{"formula": "RbCoRhSe₃", "sg": "P2₁/m", "xc": "DFT-r2SCAN", "energy above hull (E_hull) [meV/atom]": 5, "cohesive energy (E_coh) [eV/atom]": 3.78, "density [g cm⁻³]": 5.53}
{"formula": "ThFe₄As₁₂", "sg": "Im3̄", "xc": "DFT-r2SCAN", "energy above hull (E_hull) [meV/atom]": 0.0, "cohesive energy (E_coh) [eV/atom]": 3.81, "density [g cm⁻³]": 7.93, "SOC-corrected formation energy [eV/atom]": -0.339}
{"formula": "PdTaF₆", "sg": "I4/mmm", "xc": "DFT-r2SCAN", "energy above hull (E_hull) [meV/atom]": 103, "cohesive energy (E_coh) [eV/atom]": 4.93, "density [g cm⁻³]": 4.14, "SOC-corrected formation energy [eV/atom]": -2.760}
{"formula": "CsAgMgBr₄", "sg": "P2₁/m", "xc": "r2SCAN+rVV10", "energy above hull (E_hull) [meV/atom]": 72, "cohesive energy (E_coh) [eV/atom]": 3.08, "density [g cm⁻³]": 4.29}
{"formula": "K₃PaTa₂O₉", "sg": "P3̄m1", "xc": "DFT-r2SCAN", "energy above hull (E_hull) [meV/atom]": 11, "cohesive energy (E_coh) [eV/atom]": 6.42, "density [g cm⁻³]": 6.80, "SOC-corrected formation energy [eV/atom]": -3.068}
{"formula": "PbB2S4", "sg": "P21/c", "xc": "DFT-r2SCAN", "energy above hull (E_hull) [meV/atom]": 0.0, "cohesive energy (E_coh) [eV/atom]": 4.43, "density [g cm⁻³]": 4.44, "SOC-corrected formation energy [eV/atom]": -0.532}
{"formula": "TlSbP₂Se₆", "sg": "P2₁", "xc": "r2SCAN+rVV10", "energy above hull (E_hull) [meV/atom]": 0.0, "cohesive energy (E_coh) [eV/atom]": 3.11, "density [g cm⁻³]": 5.29, "SOC-corrected formation energy [eV/atom]": -0.243}
{"formula": "Ba₆AgO₂", "sg": "C2/c", "xc": "r2SCAN+rVV10", "energy above hull (E_hull) [meV/atom]": 55, "cohesive energy (E_coh) [eV/atom]": 3.73, "density [g cm⁻³]": 3.98}
{"formula": "KFe₂O₄(O₂)", "sg": "P1̄", "xc": "r2SCAN+U", "energy above hull (E_hull) [meV/atom]": 171, "density [g cm⁻³]": 3.65}
{"formula": "KLiSr₂I₆", "sg": "R3", "xc": "r2SCAN+rVV10", "energy above hull (E_hull) [meV/atom]": 51, "cohesive energy (E_coh) [eV/atom]": 3.25, "density [g cm⁻³]": 3.86, "SOC-corrected formation energy [eV/atom]": -1.722}
{"formula": "KPbPuCl₆", "sg": "P4₂nm", "xc": "r2SCAN+rVV10", "energy above hull (E_hull) [meV/atom]": 84, "cohesive energy (E_coh) [eV/atom]": 3.79, "density [g cm⁻³]": 3.94, "SOC-corrected formation energy [eV/atom]": -2.005}
{"formula": "Ca₃Cu₂Br₈", "sg": "C2/m", "xc": "r2SCAN+rVV10", "energy above hull (E_hull) [meV/atom]": 31, "cohesive energy (E_coh) [eV/atom]": 3.73, "density [g cm⁻³]": 3.91}
{"formula": "Cs₃Ce₂PaSe₆", "sg": "C2/m", "xc": "r2SCAN+rVV10", "energy above hull (E_hull) [meV/atom]": 9, "cohesive energy (E_coh) [eV/atom]": 4.70, "density [g cm⁻³]": 5.58, "SOC-corrected formation energy [eV/atom]": -1.856}
{"formula": "GdBiCu2O2S2", "sg": "P4mm", "xc": "DFT-r2SCAN", "energy above hull (E_hull) [meV/atom]": 4, "cohesive energy (E_coh) [eV/atom]": 4.70, "density [g cm⁻³]": 7.77, "SOC-corrected formation energy [eV/atom]": -1.432}
{"formula": "C₂₁H₁₆Cl₂O", "sg": "P1̄", "xc": "r2SCAN+rVV10", "energy above hull (E_hull) [meV/atom]": 191, "cohesive energy (E_coh) [eV/atom]": 5.18, "density [g cm⁻³]": 1.40}
{"formula": "MgP₂", "sg": "P4₃2₁2", "xc": "DFT-r2SCAN", "energy above hull (E_hull) [meV/atom]": 60, "cohesive energy (E_coh) [eV/atom]": 3.31, "density [g cm⁻³]": 2.07}
{"formula": "Cs₃Ac₃PuO₈", "sg": "R3̄m", "xc": "r2SCAN+U", "energy above hull (E_hull) [meV/atom]": 29, "density [g cm⁻³]": 6.87}
{"formula": "Ba₃Ga₂Sb₄", "sg": "C2/c", "xc": "r2SCAN+rVV10", "energy above hull (E_hull) [meV/atom]": 46, "cohesive energy (E_coh) [eV/atom]": 3.55, "density [g cm⁻³]": 5.37, "SOC-corrected formation energy [eV/atom]": -0.889}
{"formula": "Na₂CdGe₂S₆", "sg": "Cc", "xc": "DFT-r2SCAN", "energy above hull (E_hull) [meV/atom]": 0.0, "cohesive energy (E_coh) [eV/atom]": 3.43, "density [g cm⁻³]": 3.07, "experiment": "density 3.121 g/cm³ (monoclinic, calculated from X-ray cell)"}
{"formula": "Mn(NH₃)₂I₂", "sg": "C2/m", "xc": "r2SCAN+U+rVV10", "energy above hull (E_hull) [meV/atom]": 0.0, "density [g cm⁻³]": 3.43, "SOC-corrected formation energy [eV/atom]": -0.588, "experiment": "Mn(NH3)2I2 (phase not stated): formation enthalpy -0.4916 eV/atom (single crystal, 298 K)"}
{"formula": "RbK₃Cd₂Sn₂", "sg": "Pm", "xc": "DFT-r2SCAN", "energy above hull (E_hull) [meV/atom]": 3, "cohesive energy (E_coh) [eV/atom]": 1.78, "density [g cm⁻³]": 3.55, "SOC-corrected formation energy [eV/atom]": -0.288}
{"formula": "Ba₂ZnF₆", "sg": "Cmce", "xc": "DFT-r2SCAN", "energy above hull (E_hull) [meV/atom]": 0.0, "cohesive energy (E_coh) [eV/atom]": 4.87, "density [g cm⁻³]": 5.56}
{"formula": "GeO2", "sg": "I41/amd", "xc": "DFT-r2SCAN", "energy above hull (E_hull) [meV/atom]": 83, "cohesive energy (E_coh) [eV/atom]": 4.92, "density [g cm⁻³]": 5.60, "experiment": "GeO2 (phase not stated): density 4.228 g/cm³ (given as specific gravity); GeO2 (rutile, P42/mnm): cohesive energy 340.9 kcal/mol"}
{"formula": "NiH₆I₂", "sg": "C2/m", "xc": "r2SCAN+rVV10", "energy above hull (E_hull) [meV/atom]": 96, "cohesive energy (E_coh) [eV/atom]": 2.45, "density [g cm⁻³]": 3.22, "SOC-corrected formation energy [eV/atom]": -0.016}
{"formula": "BaC₂O₄·2H₂O", "sg": "P2₁/c", "xc": "r2SCAN+rVV10", "energy above hull (E_hull) [meV/atom]": 29, "cohesive energy (E_coh) [eV/atom]": 4.97, "density [g cm⁻³]": 3.17}
{"formula": "C₁₄H₃₂B₂CoO₁₈", "sg": "P1̄", "xc": "r2SCAN+rVV10", "energy above hull (E_hull) [meV/atom]": 101, "cohesive energy (E_coh) [eV/atom]": 4.58, "density [g cm⁻³]": 1.67}
{"formula": "Mg₅ZnN₄", "sg": "Pmmn", "xc": "DFT-r2SCAN", "energy above hull (E_hull) [meV/atom]": 98, "cohesive energy (E_coh) [eV/atom]": 3.62, "density [g cm⁻³]": 3.32}
{"formula": "Na₃AlS₃", "sg": "P2₁/c", "xc": "DFT-r2SCAN", "energy above hull (E_hull) [meV/atom]": 0.0, "cohesive energy (E_coh) [eV/atom]": 3.64, "density [g cm⁻³]": 2.07}
{"formula": "RbBaCrO4", "sg": "Pnma", "xc": "r2SCAN+U", "energy above hull (E_hull) [meV/atom]": 0.0, "density [g cm⁻³]": 4.66}
{"formula": "KHgF₂", "sg": "Pm", "xc": "DFT-r2SCAN", "energy above hull (E_hull) [meV/atom]": 63, "cohesive energy (E_coh) [eV/atom]": 2.85, "density [g cm⁻³]": 5.03, "SOC-corrected formation energy [eV/atom]": -2.077}
{"formula": "C₃H₈S₂", "sg": "P2₁/c", "xc": "r2SCAN+rVV10", "energy above hull (E_hull) [meV/atom]": 65, "cohesive energy (E_coh) [eV/atom]": 3.82, "density [g cm⁻³]": 1.37}
{"formula": "BaCuPd₂F₈", "sg": "P1̄", "xc": "r2SCAN+U", "energy above hull (E_hull) [meV/atom]": 65, "density [g cm⁻³]": 5.25}